First-principles data

With r2SCAN+rVV10, we obtain for C22H30MgN4O12 (P-1) a cell volume V of 613.4 Å³ and a number of formula units Z of 1. With BLYP, we obtain for TaLaBa2O6 (R-3) a volume of the unit cell (hexagonal axes, 30 atoms) of 513.2 Å³. With revTPSS, we obtain for zinc-blende SiGe (F-43m) a conventional cell volume (8 atoms) of 172.3 Å³. With GGA-PBEsol, we obtain for SnAgRhZr (F-43m) a conventional cell volume of 283.9 Å³ and a number of formula units Z of 4.